DFT results

* F-43m ZnS (110) with a P2_1/c SrNb2O6 (010) overlayer: r2SCAN+rVV10 with HSE06 band edges valence band offset ΔE_v (positive if lower in ZnS) -1.85 eV, conduction band offset ΔE_c (positive if lower in ZnS) -0.74 eV
* PbSe2 (I4/mcm), p-type conduction: HSE06 + SOC maximum PF/τ at 600 K with a Seebeck coefficient of at least 100 μV/K in magnitude 25 ×10¹⁰ W/(m K² s)
* HfSrCl6 (R-3): HSE06 calculated smallest direct gap 5.61 eV, bandgap calculated with spin–orbit coupling (SOC) 5.43 eV, calculated lowest direct bandgap including spin-orbit interaction 5.52 eV
* Pm-3m ZrRu (110) on P-4m2 AlInP2 (112) [zincblende (110)]: r2SCAN+rVV10 with HSE06 band edges (remark: this method failed a lab check: a barrier's change between two metals on one substrate) n-SBH 0.76 eV, p-SBH 1.43 eV
* Fe2CsSe3 (Cmcm): r2SCAN+rVV10 V/N 27.5 Å³/atom
* BiOI monolayer supported on Au (110): r2SCAN+rVV10 W_ad (unrelaxed) 0.515 J/m^2, interface distance d 2.78 Å, WF of the contact 5.05 eV, VL shift on addition of the two-dimensional layer -0.659 eV
* Ca3Mg4 (I4/mmm): r²SCAN modulus of rigidity (G) 18.3 GPa, Young modulus 44.8 GPa, Poisson ratio 0.23, crystallographic density D_x 1.71 g/cm3, K 27.3 GPa, elastic anisotropy (universal index) 1.6
* CoPr6Br10 (P-1): r2SCAN+rVV10 largest sphere-integrated spin magnetic moment (4f moments omitted) 0.67 μB